When Hf3Al intermetallic [P63/mmc] is calculated with r²SCAN, the mean imaginary dielectric constant ε₂ due to interband transitions at wavelengths of 800 to 2500 nm is 45.

We ran r²SCAN on ErAgSn intermetallic [P63mc] and found that its mean imaginary dielectric constant ε₂ due to interband transitions at wavelengths of 800 to 2500 nm is 11.

When Co2Pt2GeSi [P4mm] is calculated with r²SCAN, the mean imaginary dielectric constant ε₂ due to interband transitions at wavelengths of 800 to 2500 nm is 30.

When Ti2RuAl intermetallic [P4/mmm] is calculated with r²SCAN, the mean imaginary dielectric constant ε₂ due to interband transitions at wavelengths of 800 to 2500 nm is 36.

We ran r²SCAN on Zr6C5 [C2/c] and found that its mean imaginary dielectric constant ε₂ due to interband transitions at wavelengths of 800 to 2500 nm is 21.

When TiRh3Zn2 intermetallic [P4/mmm] is calculated with r²SCAN, the mean imaginary dielectric constant ε₂ due to interband transitions at wavelengths of 800 to 2500 nm is 34.

When MoGa2 [Cmcm] is calculated with r²SCAN, the mean imaginary dielectric constant ε₂ due to interband transitions at wavelengths of 800 to 2500 nm is 16.

We ran r²SCAN on the barium rhodium silicide BaRh12Si6 [R-3m] and found that its mean imaginary dielectric constant ε₂ due to interband transitions at wavelengths of 800 to 2500 nm is 37.